Within DFT-r2SCAN, trigonal Ca3In3Si2TaO14 (space group P321, #150) (fixed Ca3Ga3Si2TaO14 cell) is found to have a mean electron mass of 0.56 m_e.
trigonal Pd2SnTe3 (space group P-3m1, #164) was studied in r²SCAN+rVV10, where its states at the Fermi level equals 0.57 per eV per atom.
cubic perovskite SrGeO3 was studied in PBE+D3, where its elastic constant C33 equals 300 GPa, its elastic constant C44 equals 145 GPa and its elastic constant C66 equals 145 GPa.
Within r²SCAN+rVV10, monoclinic CsMnS2 (space group C2/c, #15) is found to have a net moment of 0.00 μB/atom.
tetragonal TaFeRhIr (space group I-4m2, #119) was studied in DFT-r2SCAN, where its energy of formation equals -0.49 eV/atom.
hexagonal BaMo3Se3 (space group P63/m, #176) was studied in DFT-r2SCAN, where its volume equals 22.7 Å³/atom.
orthorhombic RbSF5 (space group Pnma, #62) was studied in DFT-r2SCAN, where its electronic permittivity equals 2.07, its ionic permittivity equals 4.50, its refractive index equals 1.44, its birefringence equals 0.094, its reflectance below the gap equals 0.033 and its electronic polarisability equals 7.24 Å³ per formula unit.
orthorhombic MoRh2 (space group Pnma, #62) was studied in DFT-r2SCAN, where its density equals 11.76 g/cm³, its energy above competing phases equals -18 meV/atom, its cohesive energy equals 5.76 eV/atom and its states at Fermi level equals 0.62 per eV per atom.
tetragonal Cs2SrV4O12(001) (space group P4/mmm, #123) (top layer a half-occupied layer of Cs2Sr, then 4 O, from the bulk band edges) was studied in DFT-HSE06, where its surface ionization energy equals 6.78 eV.
hexagonal CdS (space group P63mc, #186) was studied in r²SCAN+rVV10, where its vibrational free energy (50 K) equals 31 meV/atom, its vibrational free energy (100 K) equals 25 meV/atom, its vibrational free energy (200 K) equals 3 meV/atom, its vibrational free energy (298 K) equals -30 meV/atom, its vibrational free energy (600 K) equals -174 meV/atom and its vibrational free energy (1000 K) equals -424 meV/atom.
triclinic CuC2S2O6F6 (space group P-1, #2) was studied in r²SCAN+rVV10, where its field gradient Vzz (S) equals 1.76 ×10²¹ V/m², its field gradient's asymmetry (S) equals 0.65, its quadrupole coupling size (S) equals 2.95 MHz and its highest NQR line (S) equals 1.58 MHz.
Within r²SCAN+rVV10 with HSE06 band edges, tetragonal ZnGeAs2(100)/tetragonal AlGaAs2(001) [zincblende (100)], coincidence cell 3 (remark: not checked against measurements) is found to have a valence offset (film less substrate) of 0.39 eV and a conduction offset (film less substrate) of -0.33 eV.
Within DFT-r2SCAN, orthorhombic Lu2Ni3Si5 (space group Ibam, #72) is found to have a unscreened plasma energy of free electrons of 3.42 eV, a least unscreened plasma energy over polarisations of 2.83 eV, a lowest plasmon of 18.44 eV, a sunlight absorbed by an opaque piece of 45 %, a daylight through a 10 nm film of 25 % and a width of hyperbolic range of 0.00 eV.
TiW2Cr (space group F-43m) was studied in DFT-r2SCAN, where its electrons per atom (filled shells, Ti 3d) equals 2.9, its band centre from the Fermi level (filled shells, Ti 3d) equals -1.71 eV, its electrons per atom (filled shells, W 5d) equals 5.0, its band centre from the Fermi level (filled shells, W 5d) equals -2.33 eV, its electrons per atom (filled shells, Cr 3d) equals 5.1 and its band centre from the Fermi level (filled shells, Cr 3d) equals -1.72 eV.
cubic HfFe4Rh (space group F-43m, #216) was studied in DFT-r2SCAN, where its site moments (Hf) equals -0.40 μB, its site moments (Fe) equals 2.70 μB and its site moments (Rh) equals 0.92 μB.
Within DFT-r2SCAN, rhombohedral Ca2Pt3In (space group R-3m, #166) is found to have an electrons per atom (filled shells, Pt 5d) of 9.2, a band centre from the Fermi level (filled shells, Pt 5d) of -3.20 eV, an electrons per atom (filled shells, In 5s) of 1.3, a band centre from the Fermi level (filled shells, In 5s) of -6.43 eV, an electrons per atom (filled shells, In 5p) of 2.6 and a band centre from the Fermi level (filled shells, In 5p) of -3.43 eV.